Calculated properties

Within PET-OMAD-S (machine-learned potential), Ta6V2Pt [Immm] is found to have a unit cell volume (18 atoms) of 294.6 Å³ and a volume per atom of 16.36 Å³.
Within r²SCAN, LiBa2Sr [P4mm] is found to have a unit cell volume of 211.8 Å³ and a number of atoms in the cell of 4.
Within HSE06, Rb2K2AgAuSb2 [Pm] is found to have a unit cell volume of 586.0 Å³ and a number of formula units Z of 2.
Within r²SCAN, CrTi3S6 [P-31c] is found to have a unit-cell volume (Z = 2) of 354.0 Å³.
Ga2Al4P3As3 [P3m1] was studied in r2SCAN+D4, where its volume of the unit cell equals 256.9 Å³ and its number of formula units Z equals 1.
Within PET-OMAD-S (machine-learned potential), SrNa2S2 [P-3m1] is found to have a unit cell volume (Z = 1) of 120.9 Å³.
Within PET-OMat-S (machine-learned potential), Ta4Ru2NiAl9 [P4mm] is found to have a cell volume V (Z = 1) of 246.7 Å³ and a volume per atom of 15.42 Å³.
B3 MgSe was studied in PBEsol, where its volume of the conventional unit cell equals 209.2 Å³, its number of formula units Z equals 4 and its volume per atom equals 26.14 Å³.
ZrSiC2 [P3m1] was studied in PBE, where its unit cell volume equals 53.83 Å³ and its number of atoms in the cell equals 4.
AgCuHgPbSe4 [I-4] was studied in PET-OMAD-S (machine-learned potential), where its conventional cell volume (Z = 2) equals 422.3 Å³.
Within vdW-DF2, SrZrCu2 [P4/mmm] is found to have a cell volume (4 atoms) of 91.09 Å³.
RhPtCo3Al10 [Pm] was studied in MACE-MPA-0 (machine-learned potential), where its unit cell volume equals 236.7 Å³, its number of atoms in the cell equals 15 and its volume per atom equals 15.78 Å³.
Within LDA, CsRbHgF6 [P3m1] is found to have a unit cell volume of 145.0 Å³ and a number of formula units Z of 1.
Within HSE06+D3, AlOF [Cmcm] is found to have a cell volume (Z = 4) of 126.1 Å³ and a volume per atom of 10.51 Å³.
Within PBEsol, NdSBr [P4/nmm] is found to have a cell volume (Z = 2) of 141.7 Å³.
Within PBEsol, Sn2SiGe3 [P3m1] is found to have a volume of the unit cell (Z = 1) of 156.6 Å³.
AgP2 [P2_1/c] was studied in PET-OMat-S (machine-learned potential), where its cell volume (12 atoms) equals 230.3 Å³.
Mn4GeP8 [I41/a] was studied in PBE, where its conventional cell volume equals 823.2 Å³ and its number of formula units Z equals 4.
CrRh4Pt4 [I4/mmm] was studied in r²SCAN, where its unit cell volume equals 257.8 Å³, its number of formula units Z equals 2 and its volume per atom equals 14.32 Å³.
Cs2TaBrCl3I2 [Fmm2] was studied in PBEsol, where its volume of the unit cell (Z = 4) equals 1247 Å³.
LiHfRhGe [F-43m] was studied in PET-OMAD-S (machine-learned potential), where its volume of the unit cell equals 234.7 Å³ and its number of formula units Z equals 4.
AgZn [R-3m] was studied in SevenNet-l3i5 (machine-learned potential), where its volume of the unit cell (hexagonal axes) equals 99.17 Å³ and its number of formula units Z equals 3.
Ca2Pd3Sn2 [R3m] was studied in LDA, where its cell volume V (hexagonal axes, 21 atoms) equals 422.0 Å³.
beta-ThCl4 was studied in PET-OMat-S (machine-learned potential), where its volume of the unit cell (20 atoms) equals 569.6 Å³ and its volume per atom equals 28.48 Å³.
Pt3Mg2In [P4/mmm] was studied in HSE12, where its unit cell volume equals 97.64 Å³, its number of atoms in the cell equals 6 and its volume per atom equals 16.27 Å³.
Within r2SCAN+D4, FeBr2 [P-3m1] is found to have a unit-cell volume (Z = 1) of 75.96 Å³ and a volume per atom of 25.32 Å³.
Ba3BiBr3 [Pm-3m] was studied in r2SCAN+rVV10, where its unit-cell volume (7 atoms) equals 311.9 Å³ and its volume per atom equals 44.56 Å³.
Within BEEF-vdW, Ag2CdHfSe2Te2 [Fmm2] is found to have a conventional cell volume of 1035 Å³ and a number of atoms in the cell of 32.
Li2TaN2F [Pmmn] was studied in r²SCAN, where its volume of the conventional unit cell (Z = 2) equals 116.8 Å³.
Nb2Cr3Mo4 [P-3m1] was studied in PBEsol, where its volume of the conventional unit cell (9 atoms) equals 129.9 Å³.
Sr3CaSe8 [P2] was studied in PBEsol, where its cell volume equals 326.4 Å³, its number of formula units Z equals 1 and its volume per atom equals 27.20 Å³.
La8Mg2P3S6 [P2/m] was studied in r2SCAN+rVV10, where its volume of the unit cell (Z = 2) equals 937.8 Å³.